First-principles data

crystal, space group, functional, result
Fe2Ni5, C2/m, PBEsol, unit cell volume 148.5 Å³; number of atoms in the cell 14; volume per atom 10.61 Å³
TiO2-II, -, r2SCAN, cell volume V (Z = 4) 123.2 Å³
Ta2MoCN2, Amm2, PBEsol, cell volume (Z = 2) 134.4 Å³
Co4HfTiSi4, Cmmm, PBE, volume of the conventional unit cell 262.3 Å³; number of formula units Z 2
SrAl2TiO6, P4/mmm, r2SCAN, unit cell volume (10 atoms) 98.12 Å³
XA-type Fe2CoSi, -, r2SCAN, unit cell volume (16 atoms) 172.4 Å³
Sc2HfRu3, P-3m1, r2SCAN, volume of the unit cell 197.0 Å³; number of formula units Z 2
Ca2Ag2Al5Ga, Amm2, PET-MAD-S 1.6 (machine-learned potential), conventional cell volume 405.2 Å³; number of atoms in the cell 20; volume per atom 20.26 Å³
Mg2Sc2AlGaO8, Pm, LDA, conventional cell volume 149.8 Å³; number of formula units Z 1
InNbF8, P-1, r²SCAN+rVV10, cell volume V 321.0 Å³; number of atoms in the cell 20
KGaS2, C2, HSE06, cell volume (16 atoms) 503.0 Å³; volume per atom 31.44 Å³
MgRhCu2, I-4m2, PBEsol, unit-cell volume 105.2 Å³; number of formula units Z 2; volume per atom 13.15 Å³
half-Heusler TiCoSn, -, vdW-DF3-opt2, cell volume (Z = 4) 205.7 Å³; volume per atom 17.14 Å³
TaNbVC2, R3m, MACE-MPA-0 (machine-learned potential), "unit cell volume (hexagonal axes, Z = 3) 180.9 Å³; volume per atom 12.06 Å³"
PbSiAs2, R3m, r²SCAN+rVV10, unit cell volume (hexagonal axes) 347.7 Å³; number of formula units Z 3
Na3TbCd2Pb2, Fmm2, r2SCAN, volume of the conventional unit cell (32 atoms) 833.0 Å³
Sc4W2Ge3C3, C2/c, r2SCAN, conventional cell volume (Z = 4) 717.1 Å³
Ac2BiI2, R-3m, optB86b-vdW, unit-cell volume (hexagonal axes) 644.7 Å³; number of formula units Z 3
Be3MnO5, P31m, r²SCAN+U, cell volume (27 atoms) 210.3 Å³
BaZnS2, C2/c, r²SCAN+rVV10, volume of the conventional unit cell 394.1 Å³; number of atoms in the cell 16; volume per atom 24.63 Å³
LiBO2, Pmc21, HSE06, cell volume V 57.12 Å³; number of atoms in the cell 8
Y2Al2Ge3, C2/m, r2SCAN, unit cell volume (28 atoms) 596.4 Å³; volume per atom 21.30 Å³
defect chalcopyrite CdIn2Te4, -, HSE06+D3, unit-cell volume (14 atoms) 469.0 Å³; volume per atom 33.50 Å³
Cu2GaAlSe4, I-4, r2SCAN, unit cell volume 346.9 Å³; number of formula units Z 2; volume per atom 21.68 Å³
Ti2ZnN, P63/mmc, r2SCAN, unit cell volume (Z = 2) 104.4 Å³; volume per atom 13.06 Å³
LiNbRhAl, F-43m, HSE06, volume of the conventional unit cell (Z = 4) 226.4 Å³; volume per atom 14.15 Å³
Na2AlBSe4, I-4, vdW-DF2, unit cell volume 398.4 Å³; number of formula units Z 2
HfTaTiSi6, P2, r²SCAN+D3(BJ), volume of the unit cell 130.8 Å³; number of formula units Z 1; volume per atom 14.53 Å³
La3Sb2Te, Immm, r²SCAN+rVV10, unit-cell volume 414.1 Å³; number of formula units Z 2
Hf4ZnPbC2, P-6m2, PBE, cell volume V 139.3 Å³; number of atoms in the cell 8
LaAu2Si2, I4/mmm, SOGGA, volume of the conventional unit cell (Z = 2) 193.5 Å³
Mn4Ni15Ge, P4/mmm, r2SCAN, volume of the unit cell 223.2 Å³; number of atoms in the cell 20; volume per atom 11.16 Å³